Compound & Symmetry & Method & Result \\
\hline
fluorite-type PtSn2 & - & DFT-PBEsol & volume of the unit cell (Z = 4) 269.3 Å³ \\
Yb5Ru2O12 & C2/m & DFT (r2SCAN) & volume of the conventional unit cell (38 atoms) 478.0 Å³; volume per atom 12.58 Å³ \\
rhombohedral Sr2ZnAl intermetallic & R3m & rev-vdW-DF2 & cell volume (hexagonal axes) 417.6 Å³; number of formula units Z 3 \\
orthorhombic Cr3(BO3)2 & Pnnm & hybrid DFT (HSE06) & unit cell volume 224.2 Å³; number of atoms in the cell 22; volume per atom 10.19 Å³ \\
Sr2CaNbO6 & C2/m & MACE-MPA-0 (machine-learned potential) & volume of the conventional unit cell 296.8 Å³; number of formula units Z 2; volume per atom 14.84 Å³ \\
MoSi2-type Au2Al & - & DFT (r2SCAN) & unit cell volume (Z = 2) 99.33 Å³; volume per atom 16.56 Å³ \\
orthorhombic Ta3VCu2 intermetallic & Amm2 & DFT (r2SCAN) & volume of the unit cell 182.9 Å³; number of formula units Z 2 \\
orthorhombic Au3InSn intermetallic & Pmmn & DFT (r2SCAN) & cell volume 212.6 Å³; number of formula units Z 2; volume per atom 21.26 Å³ \\
monoclinic Pt3TeSe3S2 & Cm & DFT-PBEsol & unit cell volume 367.3 Å³; number of atoms in the cell 18 \\
hexagonal Ta3TeI7 & P63mc & r2SCAN+D3(BJ) & volume of the unit cell 707.5 Å³; number of formula units Z 2 \\
tetragonal Ta2Mn intermetallic & I4/mcm & r2SCAN+rVV10 & volume of the unit cell 191.9 Å³; number of atoms in the cell 12 \\
trigonal niobium cobalt silicide Nb2Co4Si3 & P-3m1 & DFT (r2SCAN) & unit cell volume 113.9 Å³; number of atoms in the cell 9 \\